| formula | space group | system | theory | remark | result | experiment |
|---|---|---|---|---|---|---|
| monoclinic Cu2Hf4AsP | Pm | - | r2SCAN | - | E_above_hull 4 meV atom⁻¹; cohesive energy 5.72 eV per atom; DOS(E_F) 0.51 per eV per atom; band-structure Sommerfeld coefficient γ_band 9.60 mJ/(mol K²); ρ_calc 11.64 g/cm^3; energy of formation including the spin-orbit interaction -0.780 eV per atom | - |
| double perovskite MoMgBa2O6 | - | - | r²SCAN, harmonic | - | r2SCAN first phonon gap ω_top/ω_bottom (no gap = 1) 1.03; r2SCAN ZPE 59.9 meV atom⁻¹; phonon entropy at 298 K calculated with r2SCAN 216 J/(mol K) | - |
| rhombohedral Au4Ag2MgSr | R-3m | - | r2SCAN | - | E_above_hull 97 meV atom⁻¹; cohesive energy 3.25 eV per atom; DOS(E_F) 0.34 per eV per atom; band-structure Sommerfeld coefficient γ_band 6.40 mJ/(mol K²); ρ_calc 11.14 g/cm^3; energy of formation including the spin-orbit interaction -0.374 eV per atom | - |
| orthorhombic Pd4Sr3As4 | Pmmm | - | r2SCAN | - | E_above_hull 0.0 meV atom⁻¹; cohesive energy 4.01 eV per atom; DOS(E_F) 0.31 per eV per atom; band-structure Sommerfeld coefficient γ_band 7.9 mJ/(mol K²); ρ_calc 6.88 g/cm^3 | - |
| cubic In6PtGe2O9 | Fm-3m | - | r2SCAN | - | phonon entropy at 50 K 40 J/(mol K); phonon entropy at 100 K 133 J/(mol K); phonon entropy at 200 K 310 J/(mol K); phonon entropy at 298 K 445 J/(mol K); phonon entropy at 600 K 724 J/(mol K); phonon entropy at 1000 K 945 J/(mol K) | - |
| triclinic HfAg2RbBr8 | P-1 | - | r²SCAN+rVV10 | - | E_above_hull 50 meV atom⁻¹; cohesive energy 3.27 eV per atom; DOS(E_F) 0.19 per eV per atom; band-structure Sommerfeld coefficient γ_band 5.4 mJ/(mol K²); ρ_calc 4.99 g/cm^3; energy of formation including the spin-orbit interaction -1.127 eV per atom | - |
| tetragonal Al2Ru | I4/mmm | - | r2SCAN | - | entropy at 298.15 K 64.08 J/(mol K) | - |
| PtGeSe | P21/c | - | r2SCAN | - | E_above_hull 22 meV atom⁻¹; cohesive energy 4.62 eV per atom; DOS(E_F) 0.005 per eV per atom; band-structure Sommerfeld coefficient γ_band 0.033 mJ/(mol K²); ρ_calc 9.98 g/cm^3; energy of formation including the spin-orbit interaction -0.580 eV per atom | PtGeSe (orthorhombic, Pca21): density 10.52 g/cm³ (X-ray density) |
| Sc3Mg2Pd2 | C2/m | - | r2SCAN | - | E_above_hull 57 meV atom⁻¹; cohesive energy 3.88 eV per atom; DOS(E_F) 0.72 per eV per atom; band-structure Sommerfeld coefficient γ_band 11.83 mJ/(mol K²); ρ_calc 4.53 g/cm^3 | - |
| orthorhombic Bi2Au6Ba | Immm | - | r²SCAN+rVV10 | - | E_above_hull 121 meV atom⁻¹; cohesive energy 3.55 eV per atom; DOS(E_F) 0.37 per eV per atom; band-structure Sommerfeld coefficient γ_band 7.92 mJ/(mol K²); ρ_calc 13.05 g/cm^3; energy of formation including the spin-orbit interaction -0.158 eV per atom | - |
| tetragonal GaZr2 | I4/mcm | - | r2SCAN | - | E_above_hull 0.0 meV atom⁻¹; cohesive energy 5.27 eV per atom; DOS(E_F) 0.85 per eV per atom; band-structure Sommerfeld coefficient γ_band 6.03 mJ/(mol K²); ρ_calc 6.86 g/cm^3 | - |
| Mg5Ag | P4/mmm | - | r2SCAN | - | E_above_hull 33 meV atom⁻¹; cohesive energy 1.96 eV per atom; DOS(E_F) 0.34 per eV per atom; band-structure Sommerfeld coefficient γ_band 4.86 mJ/(mol K²); ρ_calc 3.02 g/cm^3 | - |
| tetragonal ZnPdSrSi2 | I-4m2 | - | r2SCAN | - | E_above_hull 0.0 meV atom⁻¹; cohesive energy 3.92 eV per atom; DOS(E_F) 0.30 per eV per atom; band-structure Sommerfeld coefficient γ_band 3.55 mJ/(mol K²); ρ_calc 5.67 g/cm^3 | - |
| monoclinic Ga2Sr3As4 | C2/c | - | r²SCAN+rVV10 | - | constant-volume heat capacity at 50 K 85.5 J/(mol K); constant-volume heat capacity at 100 K 161.1 J/(mol K); constant-volume heat capacity at 200 K 204.3 J/(mol K); constant-volume heat capacity at 298 K 215.1 J/(mol K); constant-volume heat capacity at 600 K 222.3 J/(mol K); constant-volume heat capacity at 1000 K 223.2 J/(mol K) | - |
| SrYAgSe3 | P21/m | - | r²SCAN+rVV10 | - | phonon entropy at 50 K 34.2 J/(mol K); phonon entropy at 100 K 96.6 J/(mol K); phonon entropy at 200 K 185.4 J/(mol K); phonon entropy at 298 K 242.4 J/(mol K); phonon entropy at 600 K 345.0 J/(mol K); phonon entropy at 1000 K 421.2 J/(mol K) | - |
| orthorhombic Zn5Ni3 | Cmmm | - | r2SCAN | - | E_above_hull 33 meV atom⁻¹; cohesive energy 2.86 eV per atom; DOS(E_F) 0.41 per eV per atom; band-structure Sommerfeld coefficient γ_band 7.76 mJ/(mol K²); ρ_calc 8.63 g/cm^3 | - |
| orthorhombic GaF3 | Cmcm | - | r2SCAN | - | constant-volume heat capacity at 50 K 12.0 J/(mol K); constant-volume heat capacity at 100 K 35.6 J/(mol K); constant-volume heat capacity at 200 K 66.4 J/(mol K); constant-volume heat capacity at 298 K 80.8 J/(mol K); constant-volume heat capacity at 600 K 94.0 J/(mol K); constant-volume heat capacity at 1000 K 97.6 J/(mol K) | GaF3 (R-3c): heat capacity 88.8 J/(mol K) |
| TiNbAlC | P63mc | - | PBEsol+DMFT | - | Sommerfeld constant 3.368 mJ/(mol K²) | - |
| non-crystalline Si21.5La16B2.4O39.1N21 | - | - | r²SCAN+rVV10 | a learned potential made the glass | vibrational contribution to the entropy at 300 K 2.13 k_B per atom; zero-point vibrational energy 87.2 meV atom⁻¹ | - |
| monoclinic NbSb3O8 | Pc | - | r2SCAN | - | constant-volume heat capacity at 50 K 38 J/(mol K); constant-volume heat capacity at 100 K 98 J/(mol K); constant-volume heat capacity at 200 K 185 J/(mol K); constant-volume heat capacity at 298 K 230 J/(mol K); constant-volume heat capacity at 600 K 277 J/(mol K); constant-volume heat capacity at 1000 K 290 J/(mol K) | - |
| rhombohedral FeKO3 | R-3m | - | PBEsol+DMFT | - | Sommerfeld constant 15.805 mJ/(mol K²) | - |
| α-GaAgO2 | R-3m | - | a learned potential, quasi-harmonic to first order, at constant pressure, without any electrons' part, on a structure that the potential relaxed and DFT didn't | - | MLIP-predicted specific heat at constant pressure at 300 K 79.2 J/(mol K) | - |
| monoclinic PtCoCrTa | P2/m | - | PBEsol+DMFT | - | Sommerfeld constant 16.032 mJ/(mol K²) | - |
| tetragonal TaTi(0 0 1) slab | P4/nmm | d_slab = 6.4 Å | PBEsol+DMFT | - | Sommerfeld constant 5.350 mJ/(mol K²) | - |